Crystal  Symmetry  Functional  Result
intermetallic YNiGaAl<sub>3</sub>  Cmcm, No. 63  r²SCAN  nearest-neighbour Ni–Al distance 2.29 Å; nearest-neighbour Ga–Al distance 2.86 Å; nearest-neighbour Y–Al distance 2.95 Å
intermetallic VPd<sub>15</sub>Sn<sub>4</sub>  P4/mmm, No. 123  r²SCAN  Pd–Pd nearest-neighbor distance 2.73 Å; nearest-neighbour V–Pd distance 2.73 Å; nearest-neighbour Pd–Sn distance 2.81 Å
Ba15SrCa4  P4/mmm  r²SCAN  Ba–Ba nearest-neighbor distance 4.23 Å; nearest-neighbour Ba–Ca distance 4.24 Å; nearest-neighbour Ba–Sr distance 4.36 Å
palmierite-type Nb<sub>2</sub>Ba<sub>3</sub>O<sub>8</sub>  -  r²SCAN  nearest-neighbour Nb–O distance 1.84 Å; nearest-neighbour Ba–O distance 2.57 Å
YZrNi<sub>2</sub>P<sub>2</sub> (yttrium zirconium nickel phosphide)  P6<sub>3</sub>/mmc, No. 194  r²SCAN  nearest-neighbour Ni–P distance 2.23 Å; nearest-neighbour Zr–Ni distance 2.71 Å; nearest-neighbour Y–P distance 2.90 Å
Ca<sub>2</sub>YNbO<sub>6</sub> (calcium yttrium niobium oxide)  C2/m, No. 12  r²SCAN  nearest-neighbour Nb–O distance 1.99 Å; nearest-neighbour Y–O distance 2.22 Å; nearest-neighbour Ca–O distance 2.32 Å
fcc La  Fm-3m  r²SCAN  La–La nearest-neighbor distance 3.74 Å
SrBiIn<sub>2</sub>O<sub>6</sub> (strontium bismuth indium oxide)  R3, No. 146  r²SCAN  nearest-neighbour In–O distance 2.13 Å; nearest-neighbour Bi–O distance 2.24 Å; nearest-neighbour Sr–O distance 2.45 Å